Computed values

DFT-r2SCAN gives Ge3(PO4)F3 (space group P1) an elastic modulus c24 of -5.3 GPa, an elastic modulus c25 of 0.9 GPa, an elastic modulus c26 of -2.0 GPa, an elastic modulus c34 of -5.3 GPa, an elastic modulus c35 of 0.6 GPa and an elastic modulus c36 of 2.4 GPa.

DFT-r2SCAN predicts that ScZr₂NiCu₂In₃ (space group Amm2, orthorhombic) has an elastic modulus c11 of 130 GPa, an elastic modulus c12 of 103 GPa, an elastic modulus c13 of 102 GPa, an elastic modulus c22 of 201 GPa, an elastic modulus c23 of 58.0 GPa and an elastic modulus c33 of 194 GPa.

DFT-r2SCAN gives SrInAl (space group C2/m, monoclinic) an elastic modulus c44 of 31.8 GPa, an elastic modulus c55 of 23.4 GPa, an elastic modulus c66 of 36.2 GPa, an elastic modulus c15 of -3.7 GPa, an elastic modulus c25 of 7.5 GPa and an elastic modulus c35 of -1.7 GPa.

DFT-r2SCAN gives KCN (space group Pmmn, orthorhombic) an elastic modulus c44 of 2.9 GPa, an elastic modulus c55 of 4.1 GPa and an elastic modulus c66 of 4.6 GPa.